DFT results

formula & method & remark & result \\
\hline
PbBrF(001) deposited on hexagonal Si$_{3}$N$_{4}$(10$\bar{1}$0) & r2SCAN+rVV10 & - & work of separation per unit area 0.44 J m-2; shortest interfacial contact distance 2.48 Å; interface dipole potential step ΔV -1.24 eV \\
Pnma SrIn2O4(100) on Fm-3m Li2O(111) & r2SCAN+rVV10 & - & work of separation per unit area 1.62 J m-2; shortest interfacial contact distance 1.84 Å; interface dipole potential step ΔV 1.58 eV \\
Ni$_{2}$Si(100) deposited on Te(10$\bar{1}$0) & r2SCAN+rVV10 & this method failed a lab check: work of separation & work of separation per unit area 2.13 J m-2 \\
R-3m Ba3P2O8(0001) on Fm-3m ZrO2(111) & r2SCAN+rVV10 & - & work of separation per unit area 0.325 J m-2; shortest interfacial contact distance 2.83 Å; interface dipole potential step ΔV -0.317 eV \\
Nb(110) deposited on FeSn$_{2}$(100) & r2SCAN+rVV10 & - & work of separation per unit area 3.79 J m-2; shortest interfacial contact distance 2.38 Å; contact potential V$_{c}$ 0.67 eV \\
Se(10$\bar{1}$0) deposited on BaAgSb(10$\bar{1}$2) & r2SCAN+rVV10 & - & work of separation per unit area 0.846 J m-2; shortest interfacial contact distance 2.57 Å; interface dipole potential step ΔV 0.560 eV \\
Rb$_{2}$Se(110) deposited on CuInS$_{2}$(110) & r2SCAN+rVV10 & - & work of separation per unit area 0.821 J m-2; shortest interfacial contact distance 2.57 Å; interface dipole potential step ΔV -2.40 eV \\
P63/mmc Mg(10-10) on Pbca HfO2(011), fit 4 & r2SCAN+rVV10 & this method failed a lab check: work of separation & work of separation per unit area 1.25 J m-2 \\
Si$_{2}$CN$_{4}$(100) deposited on ZrGeO$_{4}$(001) & r2SCAN+rVV10 & - & work of separation per unit area 1.79 J m-2; shortest interfacial contact distance 1.61 Å; interface dipole potential step ΔV 0.994 eV \\
ThIr$_{5}$(0001) deposited on Te$_{2}$O$_{5}$(001) & r2SCAN+rVV10 & this method failed a lab check: work of separation & work of separation per unit area 2.00 J m-2 \\
SrF$_{2}$(111) deposited on LaSb$_{5}$O$_{12}$(10$\bar{1}$1), lattice match 2 & r2SCAN+rVV10 & - & work of separation per unit area 0.315 J m-2; shortest interfacial contact distance 2.32 Å; interface dipole potential step ΔV -0.194 eV \\
R-3m GeSb2Te4(0001) on P63/mmc MoS2(0001) & r2SCAN+rVV10 & - & work of separation per unit area 0.285 J m-2; shortest interfacial contact distance 3.56 Å; interface dipole potential step ΔV -0.151 eV \\
Ca$_{3}$AsN(100) deposited on GaAs(110) & r2SCAN+rVV10 & - & work of separation per unit area 1.30 J m-2; shortest interfacial contact distance 1.87 Å; interface dipole potential step ΔV -3.25 eV \\
KCl(100) deposited on Cs$_{2}$HgO$_{2}$(001), lattice match 2 & r2SCAN+rVV10 & - & work of separation per unit area 0.179 J m-2; shortest interfacial contact distance 2.67 Å; interface dipole potential step ΔV 0.655 eV \\
CdSnP$_{2}$(101) deposited on rhombohedral GeTe(11$\bar{2}$0) & r2SCAN+rVV10 & - & work of separation per unit area 0.822 J m-2; shortest interfacial contact distance 2.31 Å; interface dipole potential step ΔV -0.169 eV \\
PtIn$_{2}$(110) deposited on CaSO$_{4}$(100) & r2SCAN+rVV10 & this method failed a lab check: work of separation & work of separation per unit area 0.41 J m-2 \\
XeF$_{4}$(100) deposited on hexagonal Si$_{3}$N$_{4}$(11$\bar{2}$0) & r2SCAN+rVV10 & - & work of separation per unit area 3.98 J m-2; shortest interfacial contact distance 1.57 Å; interface dipole potential step ΔV 2.01 eV \\
AlGaAs$_{2}$(100) [zincblende (110)] deposited on cubic HfO$_{2}$(110) & r2SCAN+rVV10 & - & work of separation per unit area 1.25 J m-2; shortest interfacial contact distance 1.71 Å; interface dipole potential step ΔV 2.54 eV \\
ScSb(100) deposited on Ag$_{2}$F(10$\bar{1}$0) & r2SCAN+rVV10 & - & work of separation per unit area 1.60 J m-2; shortest interfacial contact distance 1.98 Å; contact potential V$_{c}$ -0.682 eV \\
InPS$_{4}$(100) deposited on GaS(0001) & r2SCAN+rVV10 & - & work of separation per unit area 0.137 J m-2; shortest interfacial contact distance 3.39 Å; interface dipole potential step ΔV -0.0286 eV \\
Sn(100) deposited on AlSb(110) & r2SCAN+rVV10 & this method failed a lab check: work of separation & work of separation per unit area 0.74 J m-2 \\
Si(100) deposited on SrTiN$_{2}$(001) & r2SCAN+rVV10 & - & work of separation per unit area 2.68 J m-2; shortest interfacial contact distance 1.79 Å; interface dipole potential step ΔV 3.60 eV \\
CdBr$_{2}$(0001) [4H polytype] deposited on SrGd$_{2}$O$_{4}$(100), lattice match 2 & r2SCAN+rVV10 & - & work of separation per unit area 0.250 J m-2; shortest interfacial contact distance 3.02 Å; interface dipole potential step ΔV 0.0993 eV \\
ZrS$_{2}$(0001) deposited on ThCu$_{2}$P$_{2}$(0001) & r2SCAN+rVV10 & - & work of separation per unit area 0.57 J m-2; shortest interfacial contact distance 2.42 Å; interface dipole potential step ΔV 0.99 eV \\
LaMg$_{2}$(100) deposited on FePt(001) & r2SCAN+rVV10 & - & work of separation per unit area 3.51 J m-2; shortest interfacial contact distance 2.62 Å; contact potential V$_{c}$ -1.97 eV \\
ZnRh$_{2}$O$_{4}$(110) deposited on tetragonal HfO$_{2}$(100) & r2SCAN+rVV10 & - & work of separation per unit area 2.66 J m-2; shortest interfacial contact distance 1.94 Å; interface dipole potential step ΔV 0.98 eV \\
P-3m1 BaMg2Bi2(10-11) on Pnma SrTa2O6(100) & r2SCAN+rVV10 & - & work of separation per unit area 0.78 J m-2; shortest interfacial contact distance 1.99 Å \\
Co$_{2}$Si(101) deposited on Sr$_{2}$Sn(001) & r2SCAN+rVV10 & this method failed a lab check: work of separation & work of separation per unit area 2.16 J m-2 \\
Mo$_{5}$Si$_{3}$(110) deposited on Cu$_{2}$CdSiTe$_{4}$(110) & r2SCAN+rVV10 & this method failed a lab check: work of separation & work of separation per unit area 2.16 J m-2 \\
Al(100) deposited on monoclinic HfO$_{2}$(111) & r2SCAN+rVV10 & this method failed a lab check: work of separation & work of separation per unit area 0.996 J m-2 \\
trigonal Si$_{3}$N$_{4}$(10$\bar{1}$0) deposited on ZnAs(010) & r2SCAN+rVV10 & - & work of separation per unit area 2.41 J m-2; shortest interfacial contact distance 1.93 Å; interface dipole potential step ΔV -0.31 eV \\
AgInS$_{2}$(103) deposited on AgGaS$_{2}$(103) & r2SCAN+rVV10 & - & work of separation per unit interface area 1.50 J m-2; shortest interfacial contact distance 2.27 Å; interfacial dipole shift -0.57 eV \\